LiAgGa2S4 (I-42m), -1.2% biaxial strain in the (001) plane; evGW0@r2SCAN; calculated smallest direct gap: 3.122 eV
LuBiC3N6 (R3), -2% biaxial strain in the (0001) plane; r2SCANh; calculated smallest direct gap: 3.931 eV
K₂S₄SnTh (P2/m), constrained to the Rb₂ThSnS₄ lattice; r2SCAN+SOC; calculated smallest direct gap: 2.011 eV
lead molybdate (I4₁/amd); HSE06; calculated smallest direct gap: 4.168 eV; shear modulus (Hill average): 17.93 GPa; Young's modulus (Hill average): 49.26 GPa; elastic constant C11: 105.4 GPa; elastic constant C12: 27.46 GPa; elastic constant C13: 48.53 GPa; vs measured: PbMoO4 (I41/a): Young's modulus = 66 GPa; PbMoO4 (wulfenite, I41/a): shear modulus = 24.5 GPa (single crystal, 298 K, isotropic average)
MgN₄SnY₂ (I4̄2m); HSE12s; calculated smallest direct gap: 3.060 eV; hole mass (harmonic mean over directions): 1.784 m_e; shear modulus (Hill average): 40.11 GPa; Young's modulus (Hill average): 108.5 GPa; elastic constant C11: 157.9 GPa; elastic constant C12: 104.8 GPa
CoNbPb (F4̄3m), constrained to the NbIrPb lattice; WC; calculated smallest direct gap: 1.166 eV
Cd₄MgSeTe₄ (Cm), (010) surface plane, 6.8 Å thick film; PBEsol; calculated smallest direct gap: 1.661 eV
CaO₃Pt (P6₃22); r2SCAN+D3(BJ); calculated smallest direct gap: 2.696 eV
Ba₄I₅P (Immm); HSE06; calculated smallest direct gap: 2.297 eV
Na₂O₆SeZr (R3̄), constrained to the Na₂ZrTeO₆ lattice; LDA; calculated smallest direct gap: 1.082 eV
AgAlTe2 (Pmn21), +1.6% biaxial strain in the (100) plane, other dimensions held; HSE06; calculated smallest direct gap: 0.691 eV; energy relative to the unstrained cell: 4.303 meV/atom; mean in-plane stress, positive in tension: 1.374 GPa; vs measured: unstrained AgAlTe2 (chalcopyrite, I-42d): band gap = 2.2 eV
H₃KNa₂ (Immm); r2SCAN; calculated smallest direct gap: 3.511 eV
YAgSeTe (R-3m); GAM; calculated smallest direct gap: 1.892 eV
Ca₂PbTe₃ (P3̄m1); HSE06; calculated smallest direct gap: 2.219 eV
SSeZn₂ (P4̄m2), at 3 GPa; r2SCAN0; calculated smallest direct gap: 3.848 eV
BeMg₃S₂Se₂ (R3m), -2.25% (101̄0) biaxial strain; r2SCAN; calculated smallest direct gap: 3.179 eV